With HSE06 hybrid DFT, we obtain for Sr3WN4 (No. 31) an optical permittivity ε_opt of 4.38, a refractive index of 2.09, an optical anisotropy Δn of 0.031, a sub-bandgap reflectance of 0.125 and a clamped-ion polarisability of 19.6 Å³ per formula unit. With HSE06 hybrid DFT, we obtain for MgV2O4 (No. 8) an optical permittivity ε_opt of 4.32, a refractive index of 2.08, an optical anisotropy Δn of 0.122, a sub-bandgap reflectance of 0.123 and a clamped-ion polarisability of 9.37 Å³ per formula unit.